Formula, Space group, Method, Result
monoclinic Mo2NiAs, P2_1/m, MACE-MPA-0 (machine-learned potential), volume of the unit cell 111.4 Å³; number of atoms in the cell 8
V12O29(O2), Pm, r2SCAN+U, cell volume (Z = 1) 556.4 Å³
enargite-type Cu3PS4, -, r²SCAN, volume of the unit cell 274.2 Å³; number of formula units Z 2; volume per atom 17.14 Å³
monoclinic Al4GeO8, C2/m, GGA-PBEsol, conventional cell volume (Z = 2) 259.1 Å³
triclinic BeZn3Cd2S4Se2, P1, HSE, unit cell volume 257.4 Å³; number of formula units Z 1
CaPtAl, P4/nmm, GGA-PBEsol, conventional cell volume (6 atoms) 123.6 Å³
orthorhombic PtCoNi2Al4, Amm2, r²SCAN, cell volume (16 atoms) 198.5 Å³; volume per atom 12.41 Å³
In2Al3N5, P21, r²SCAN, unit cell volume 244.6 Å³; number of formula units Z 2; volume per atom 12.23 Å³
orthorhombic V2Nb3CN4, Immm, PET-OMAD-S (machine-learned potential), volume of the unit cell (20 atoms) 196.9 Å³
monoclinic Cs2Hg3I8, Cm, GGA-PBE, conventional cell volume (26 atoms) 1369 Å³; volume per atom 52.66 Å³
monoclinic Y2IrGa2, C2/m, r²SCAN, conventional cell volume (Z = 4) 422.2 Å³; volume per atom 21.11 Å³
monoclinic InGaO3, -, GGA-PBEsol, unit cell volume (Z = 4) 246.2 Å³
hexagonal SrTl2P2, P6_3/mmc, LAK, unit cell volume (Z = 2) 294.1 Å³
BaV4O8, C2/m, r2SCAN+U, cell volume 378.6 Å³; number of formula units Z 2
rhombohedral Sr2NiCu, R3m, r²SCAN, "volume of the conventional unit cell (hexagonal axes, Z = 3) 359.3 Å³"
rhombohedral Sb2S2Te, R-3m, r2SCAN+D3(BJ), unit cell volume (hexagonal axes) 401.4 Å³; number of formula units Z 3
monoclinic PbS, P2_1/m, PET-OMAD-S (machine-learned potential), unit cell volume (8 atoms) 230.2 Å³
L12 NbIr3, -, PET-OMat-S (machine-learned potential), conventional cell volume 60.65 Å³; number of formula units Z 1
monoclinic RhTe2, C2/m, r2SCAN+rVV10, unit cell volume (Z = 6) 427.0 Å³
tetragonal CsCaHCl2, P4/mmm, MS0, conventional cell volume 139.7 Å³; number of atoms in the cell 5; volume per atom 27.94 Å³
orthorhombic Fe4Co2PtNi, Amm2, GGA-PBEsol, cell volume 184.9 Å³; number of formula units Z 2; volume per atom 11.56 Å³
cubic Li2PtAl, F-43m, HSE, unit cell volume 216.8 Å³; number of formula units Z 4
orthorhombic ScOBr, Pmmn, rVV10, unit cell volume (Z = 2) 123.0 Å³; volume per atom 20.50 Å³
monoclinic TaVO5, P2/m, LDA, cell volume (Z = 2) 166.0 Å³; volume per atom 11.86 Å³
tetragonal TaW4, I4/m, r²SCAN, volume of the conventional unit cell (Z = 2) 162.4 Å³
orthorhombic Li2CdGeS4, Pmn2_1, r2SCAN+rVV10, conventional cell volume (Z = 2) 335.7 Å³; volume per atom 20.98 Å³
orthorhombic KCuMn3S4, Cmme, GGA-PBE, volume of the unit cell (36 atoms) 830.9 Å³
TlSe-type KInS2, I4/mcm, r²SCAN, volume of the unit cell (Z = 4) 409.3 Å³
Pr2BC, C2/m, r2SCAN+rVV10, unit cell volume (Z = 4) 359.2 Å³
tetragonal ZnCd4Se5, I-4, r2SCAN+SOC, cell volume V 549.4 Å³; number of formula units Z 2
orthorhombic La2FeGaO6, Amm2, r²SCAN, unit cell volume 285.4 Å³; number of formula units Z 2
bcc Ta, -, vdW-DF3-opt2, volume of the conventional unit cell (2 atoms) 35.74 Å³; volume per atom 17.87 Å³